We ran PW91 on cubic perovskite calcium metastannate and found that its cell volume V is 67.24 Å³ and its number of formula units Z is 1.
When RbPb2Cl5 in P21/c is calculated with B3LYP, the unit cell volume is 1120 Å³ and the number of formula units Z is 4.
When 1T-manganese(IV) oxide is calculated with r²SCAN+U, the unit-cell volume (3 atoms) is 33.33 Å³ and the volume per atom is 11.11 Å³.
We ran r2SCAN on cubic SnZnZr$_{6}$ in Pm$\bar{3}$ and found that its volume of the conventional unit cell is 172.8 Å³ and its number of atoms in the cell is 8.
When 1T-zirconium disulphide in P$\bar{3}$m1 is calculated with r²SCAN+rVV10, the conventional cell volume (3 atoms) is 68.55 Å³.
When VPtTe4 in P-3m1 is calculated with r²SCAN+rVV10, the cell volume V (Z = 1) is 154.2 Å³ and the volume per atom is 25.69 Å³.
We ran r²SCAN+SOC on hexagonal SnZr$_{4}$C$_{2}$As in P$\bar{6}$m2 and found that its cell volume V is 138.5 Å³, its number of atoms in the cell is 8 and its volume per atom is 17.31 Å³.
We ran HSEsol on monoclinic Zn$_{15}$Mg$_{16}$NaTe$_{31}$F in Cm and found that its unit cell volume is 3908 Å³ and its number of atoms in the cell is 128.
We ran EAM (force field) on W2Ta3Ni in P4/mmm and found that its unit cell volume (6 atoms) is 96.78 Å³.
We ran PBEsol on NiPtGe2 in P21/m and found that its unit-cell volume is 114.7 Å³ and its number of atoms in the cell is 8.
When A15 Nb3Sn in Pm-3n is calculated with r2SCAN, the conventional cell volume (Z = 2) is 149.2 Å³.
When cubic TlK$_{3}$Cl$_{4}$ in Pm$\bar{3}$m is calculated with PBEsol, the cell volume V (8 atoms) is 243.4 Å³.
When K2ZnSiTe4 in No. 121 is calculated with r2SCAN, the unit-cell volume is 514.9 Å³ and the number of atoms in the cell is 16.
When tetragonal ZrTi$_{2}$HfO$_{8}$ in I$\bar{4}$ is calculated with PBEsol+U, the unit-cell volume (24 atoms) is 254.2 Å³.
We ran PET-MAD-S 1.6 (machine-learned potential) on MgZr4InC2 in P-6m2 and found that its volume of the unit cell (Z = 1) is 150.5 Å³.
We ran SCAN on orthorhombic Rh$_{2}$Si in Pnma and found that its cell volume (12 atoms) is 154.9 Å³.
When hexagonal TcZrP in P$\bar{6}$2m is calculated with PBEsol, the unit cell volume is 136.1 Å³ and the number of formula units Z is 3.
We ran B3LYP on cubic Ge$_{3}$P$_{4}$ in P$\bar{4}$3m and found that its unit cell volume (Z = 1) is 150.7 Å³.
When rhombohedral Al$_{9}$In$_{6}$Ca$_{5}$ in R$\bar{3}$m is calculated with r2SCAN, the unit cell volume (hexagonal axes) is 1330 Å³, the number of atoms in the cell is 60 and the volume per atom is 22.17 Å³.
We ran PET-OMat-S (machine-learned potential) on In2Al3GaP4Sb2 in Cm and found that its unit cell volume (Z = 2) is 612.0 Å³.
We ran SevenNet-0+D3(BJ) (machine-learned potential) on triclinic Bi$_{2}$ZnF$_{12}$ in P$\bar{1}$ and found that its volume of the unit cell (15 atoms) is 220.7 Å³ and its volume per atom is 14.71 Å³.
When AlAsSiS in P3m1 is calculated with r²SCAN+D3(BJ), the conventional cell volume is 89.67 Å³, the number of atoms in the cell is 4 and the volume per atom is 22.42 Å³.
When HfIr in P21/m is calculated with r2SCAN, the cell volume is 70.52 Å³ and the number of atoms in the cell is 4.
We ran r2SCAN on tetragonal Mn$_{2}$PtNi$_{5}$La$_{4}$Si$_{8}$ in I$\bar{4}$2m and found that its unit cell volume is 671.7 Å³, its number of atoms in the cell is 40 and its volume per atom is 16.79 Å³.
We ran r²SCAN+rVV10 on monoclinic ZnHgS$_{2}$ in Cm and found that its unit-cell volume (16 atoms) is 355.0 Å³.
When rhombohedral SbBPAs in R3m is calculated with WC, the conventional cell volume (hexagonal axes) is 223.6 Å³ and the number of formula units Z is 3.
We ran MACE-MPA-0 (machine-learned potential) on orthorhombic NbAlSn$_{2}$O$_{6}$ in Pmm2 and found that its unit-cell volume (Z = 1) is 139.2 Å³ and its volume per atom is 13.92 Å³.
We ran r²SCAN+rVV10 on tetragonal PdTi in P4/mmm and found that its cell volume V is 30.54 Å³, its number of formula units Z is 1 and its volume per atom is 15.27 Å³.
When orthorhombic MgCd$_{2}$S$_{2}$Te in Imm2 is calculated with HSE06, the cell volume is 332.5 Å³ and the number of formula units Z is 2.
We ran r2SCAN on rhombohedral Bi$_{2}$C$_{3}$N$_{6}$ in R$\bar{3}$c and found that its unit cell volume (hexagonal axes, Z = 6) is 1186 Å³ and its volume per atom is 17.97 Å³.
When orthorhombic Cd$_{4}$SeS$_{3}$ in Pmn2$_{1}$ is calculated with r²SCAN+rVV10, the unit-cell volume is 413.4 Å³, the number of formula units Z is 2 and the volume per atom is 25.84 Å³.
We ran PBEsol on In2Ga5As7 in I-4m2 and found that its unit cell volume (Z = 2) is 676.7 Å³.